Calculated properties

crystal  space group  system  theory  remark  result
CsCrSnCl$_{6}$  P312  -  r2SCAN+U+rVV10  -  effective mass of conduction electrons within the a–b plane 23 m₀; conduction-band effective mass along c 22 m₀
InAl(BO3)2  R-3  electrons  HSE06+SOC  -  thermopower at 300 K for a doping level of 1e+18 cm⁻³ -434 μV K⁻¹; thermopower at 300 K for a doping level of 1e+19 cm⁻³ -241 μV K⁻¹; thermopower at 300 K for a doping level of 1e+20 cm⁻³ -85 μV K⁻¹; thermopower at 300 K for a doping level of 1e+21 cm⁻³ -21 μV K⁻¹
Mn$_{7}$InN$_{2}$(001) slab  P4/mmm  -  r2SCAN  -  γ$_{surf}$ 1.08 J/m2
YVO$_{4}$  I4$_{1}$/amd  O 1s level  HSE06  -  binding energy E$_{B}$ (E$_{VBM}$ = 0) 526.43 eV
BaCu$_{4}$N$_{2}$  R$\bar{3}$m  -  r2SCAN  -  volume per atom 16.2 A^3/atom
Zr$_{2}$CoN  Cmcm  -  r2SCAN  -  largest sphere-integrated spin magnetisation 1.11 Bohr magnetons
Fr$_{2}$K$_{4}$Fe$_{2}$O$_{5}$  C2/m  -  HSE06  -  theoretical minimum vertical gap between the valence and conduction bands 3.03 eV; theoretical band gap with SOC 2.62 eV
Ba$_{3}$TlBr  P2$_{1}$/m  -  r2SCAN+rVV10  -  formation energy -1.01 eV per atom
AuF$_{3}$  P6$_{1}$22  -  r2SCAN+rVV10  -  electron density-of-states effective mass 5.2 m₀; conduction band effective density of states N$_{c}$ at 300 K 3e+20 cm⁻³; energy distance from the lowest conduction band to the next 0.00 eV; effective mass (holes) 6.4 m₀; hole density-of-states effective mass 13 m₀; effective density of states for holes at T = 300 K 1.2e+21 cm⁻³
Al$_{2}$VSe$_{2}$S$_{2}$  P$\bar{3}$m1  -  r2SCAN+rVV10  -  modulus of elasticity in shear 23 GPa; Young's modulus of elasticity 58 GPa
HfGeO$_{4}$  I4$_{1}$/amd  for T = 600 K  r2SCAN  -  median free path ℓ of the phonons that carry heat 21 nm; median group velocity of heat-carrying phonons 3.2 km/s; κ-weighted median phonon relaxation time 5.9 ps
NiPd$_{2}$Zn$_{3}$  P4/mmm  -  r2SCAN  -  EFG tensor eigenvalue V$_{zz}$ for Ni -0.88 ×10²¹ V/m²; Ni quadrupolar asymmetry parameter η$_{Q}$ 0.00; unsigned quadrupole coupling constant (QCC) of Ni 3.46 MHz; max. NQR freq. (Ni) 1.73 MHz; EFG tensor eigenvalue V$_{zz}$ for Pd 5.08 ×10²¹ V/m²; Pd quadrupolar asymmetry parameter η$_{Q}$ 0.00
Hg$_{4}$CdAs$_{2}$I$_{4}$  P2$_{1}$  -  r2SCAN+rVV10 shifted to the HSE06 gap  -  theoretical absorption onset energy minus bandgap 0.24 eV; threshold energy for direct absorption of 10 per micrometer 2.91 eV; coefficient of direct absorption for 589 nm light 3.1 per μm; ideal PCE at 0.5 μm absorber thickness (direct transitions only) 22.2 %
a-B$_{0.7}$Ga$_{0.3}$O$_{1.5}$/monolayer MoS$_{2}$ stack  -  -  r2SCAN with hybrid band edges  a learned potential made the glass; this method failed its lab check  ΔE$_{c}$ (B$_{0.7}$Ga$_{0.3}$O$_{1.5}$ relative to MoS$_{2}$) 2.111 eV; ΔE$_{v}$ (barrier for holes) 3.804 eV
TlAg$_{3}$ZrSe$_{4}$  P$\bar{4}$3m  -  r2SCAN+rVV10  -  energy above hull (E$_{hull}$) 101 meV per atom; cohesive energy 3.77 eV per atom; mass per unit volume 5.85 g/cm³; formation enthalpy with spin-orbit coupling -0.567 eV per atom
Sr4SnN4  P-1  -  r2SCAN  -  band gap pressure coefficient 18.9 meV/GPa; theoretical derivative of the band gap with respect to ln V -1.39 eV; theoretical dE_g^dir/d ln V -1.52 eV; bulk modulus 73.6 GPa
Gd$_{3}$ScO  Pm$\bar{3}$m  -2.4% biaxial strain parallel to (001)  PBEsol  not the ground state  theoretical energy band gap 0.00 eV
ScZnGa$_{6}$  Cmmm  -  r2SCAN  -  small-sphere absorption in water over the 400–700 nm range 7.6 μm²/μm³; small-sphere absorption in water over the 700–1350 nm range 2.0 μm²/μm³
CaPtInSn  Amm2  -  r2SCAN  -  occupation n_5s per Sn atom 1.5; DOS-weighted average of E − E$_{F}$ over occupied Sn 5s states -7.74 eV; occupation n_5p per Sn atom 3.0; DOS-weighted average of E − E$_{F}$ over occupied Sn 5p states -3.26 eV
reidite (ZrSiO$_{4}$)  I4$_{1}$/a  Zr$_\text{i}$, in the growth limit that most favours this defect  r2SCAN with HSE06 band edges  further charges may be stable  formation energy in the -2 charge state with the Fermi level at the valence band maximum 21.11 eV
Sr$_{4}$Pt$_{3}$Zn  Pmm2  -  r2SCAN  -  elastic constant C$_{11}$ 67.0 GPa; elastic constant C$_{12}$ 30.9 GPa; elastic constant C$_{13}$ 32.7 GPa; elastic constant C$_{22}$ 75.5 GPa; elastic constant C$_{23}$ 36.3 GPa; elastic constant C$_{33}$ 68.9 GPa
YB$_{2}$/β-Ga$_{2}$O$_{3}$(001)  -  -  r2SCAN  -  specific interfacial energy -2.66 J/m2
NbWMo$_{4}$  Cmmm  -  HSE06  -  volume per atom 15.8 A^3/atom
wurtzite BeTe  P6$_{3}$mc  Mg$_\text{Be}$  DD-RSH-CAM  -  (0/2−) charge transition level above the VBM 2.94 eV; (0/2−) charge transition level below the CBM 0.22 eV
Ba$_{3}$CaRu$_{2}$O$_{9}$  P$\bar{3}$m1  -  r2SCAN  -  spacing between the uppermost valence band and the next one of like spin 0.03 eV
MnNiAs  P63mc  -  r2SCAN  -  net spin moment 1.37 μ_B/atom
Ag$_{4}$PbMg$_{2}$SnS$_{8}$(120) slab  P$\bar{4}$  -  r2SCAN+rVV10  -  γ$_{surf}$ 0.68 J/m2
PS$_{5}$Cl  P1  -  r2SCAN+rVV10 shifted to the HSE06 gap  -  refractive index at 589 nm for light polarized at 32° to b 2.04; refractive index at 589 nm in a direction 41° from the a axis 2.14; refractive index at 48° from [001] at a wavelength of 589 nm 2.55
V$_{3}$IrGeSi$_{3}$  R3  -  PBEsol  -  formation energy -0.52 eV per atom
LaMn2Si  R3m  -  r2SCAN  -  EFG tensor eigenvalue V$_{zz}$ for La -3.68 ×10²¹ V/m²; La quadrupolar asymmetry parameter η$_{Q}$ 0.00; unsigned quadrupole coupling constant (QCC) of La 18.3 MHz; max. NQR freq. (La) 3.93 MHz; EFG tensor eigenvalue V$_{zz}$ for Si 0.03 ×10²¹ V/m²
RuPt$_{3}$  I4/mmm  -  PBEsol  -  (ρλ)_ab 4.949 10⁻¹⁶ Ω m²; ρ × λ parallel to the c axis 8.458 10⁻¹⁶ Ω m²
Ga2B3  Cmmm  -  r2SCAN  -  net spin moment 0.00 μ_B/atom